Computed values

2H-aluminum nitride / DFT (PBE) / volume of the unit cell (Z = 2): 42.58 Å³
orthorhombic silica (space group Imma, no. 74) / r2SCAN meta-GGA / volume of the conventional unit cell: 444.5 Å³ / number of formula units Z: 8
cubic YPd6Sn (space group Fm-3m, no. 225) / DFT-LDA / conventional cell volume (32 atoms): 502.1 Å³
orthorhombic VNiSi (space group Imma, no. 74) / rev-vdW-DF2 / volume of the unit cell (Z = 4): 141.0 Å³
monoclinic VCr3Ni3 (space group P2_1/m, no. 11) / r2SCAN meta-GGA / volume of the conventional unit cell: 330.7 Å³ / number of atoms in the cell: 28 / volume per atom: 11.81 Å³
monoclinic LiSbSe2 (space group P2_1/m, no. 11) / PET-OMat-S (machine-learned potential) (remark: doubtful) / conventional cell volume (8 atoms): 193.4 Å³
tetragonal LaZnO2 (space group P4mm, no. 99) / r2SCAN meta-GGA / unit-cell volume (80 atoms): 1168 Å³ / volume per atom: 14.60 Å³
dhcp cobalt (space group P6_3/mmc, no. 194) / PW91 / volume of the conventional unit cell (4 atoms): 43.48 Å³
Ca2Ni (space group P-3m1) / r2SCAN meta-GGA / cell volume (6 atoms): 185.0 Å³ / volume per atom: 30.84 Å³
tetragonal CoMnO2 (space group I-42d, no. 122) / r2SCAN+U / cell volume V: 200.5 Å³ / number of atoms in the cell: 16
rhombohedral La4AsTe3 (space group R-3m, no. 166) / PET-MAD-S 1.6 (machine-learned potential) / cell volume (hexagonal axes): 786.9 Å³ / number of atoms in the cell: 24 / volume per atom: 32.79 Å³
L12 TiPd3 / CHGNet 0.3.0 (machine-learned potential) / cell volume V (4 atoms): 60.68 Å³ / volume per atom: 15.17 Å³
triclinic PrZrCl7 (space group P-1, no. 2) / r2SCAN+rVV10 / volume of the conventional unit cell: 1980 Å³ / number of formula units Z: 8 / volume per atom: 27.50 Å³
HfBi3 (space group Cmcm) / DFT (PBEsol) / volume of the unit cell: 432.9 Å³ / number of formula units Z: 4
TaBSn2 (space group P3m1) / rSCAN / cell volume (Z = 1): 83.70 Å³
trigonal ordered Mg0.5Zn0.5O (space group P3m1, no. 156) / DFT (PBEsol) / cell volume V: 47.32 Å³ / number of atoms in the cell: 4
InGa2P3 (space group I-4m2) / GFN1-xTB (tight binding) / unit cell volume: 281.2 Å³ / number of formula units Z: 2
TaNi2 (space group P6/mmm) / HSE06 hybrid DFT / unit cell volume (Z = 1): 38.46 Å³
monoclinic Ga2B3 (space group C2/m, no. 12) / r2SCAN meta-GGA / unit cell volume (Z = 16): 960.8 Å³
tetragonal SiGa (space group I-4m2, no. 119) / DFT (PBE) / cell volume V (Z = 2): 69.78 Å³
cubic Al3GaP4 (space group P-43m, no. 215) / DFT (PBEsol) / unit cell volume: 163.1 Å³ / number of formula units Z: 1
rock-salt tin monoselenide (space group Fm-3m, no. 225) / DFT (PBE) / conventional cell volume: 222.2 Å³ / number of atoms in the cell: 8 / volume per atom: 27.77 Å³
wolframite-type InVO4 (space group P2/c) / r2SCAN+rVV10 / volume of the unit cell (12 atoms): 130.6 Å³
orthorhombic Rb3PtO2 (space group Pnnm, no. 58) / r2SCAN+rVV10 / unit cell volume (12 atoms): 293.0 Å³ / volume per atom: 24.42 Å³
Ba8Bi4O17 (space group Cm) / r2SCAN+rVV10 / unit cell volume: 1028 Å³ / number of atoms in the cell: 58
orthorhombic ordered Cd0.4Hg0.6S0.6Se0.4 (space group Imm2, no. 44) / PET-OMAD-S (machine-learned potential) / unit-cell volume: 528.2 Å³ / number of atoms in the cell: 20
monoclinic NaAuTe2 (space group C2/m, no. 12) / WC (remark: doubtful: it relaxed to a cell whose proportions differ from the given one's by over 8%) / cell volume V (Z = 2): 248.2 Å³
tetragonal Sr2NiPd4As3 (space group P-4m2, no. 115) / r2SCAN meta-GGA / cell volume V (10 atoms): 193.1 Å³ / volume per atom: 19.31 Å³
Na4TeO5 (space group P-1) / r2SCAN meta-GGA / unit cell volume: 242.6 Å³ / number of atoms in the cell: 20 / volume per atom: 12.13 Å³
orthorhombic InSbS3 (space group Cmc2_1, no. 36) / PET-OMat-S+D3(BJ) (machine-learned potential) / cell volume (Z = 4): 467.4 Å³
2H-cuprous aluminate / MACE-MPA-0 (machine-learned potential) / unit cell volume: 82.54 Å³ / number of formula units Z: 2 / volume per atom: 10.32 Å³
cubic silver (space group Im-3m, no. 229) / AM05 / conventional cell volume (2 atoms): 34.02 Å³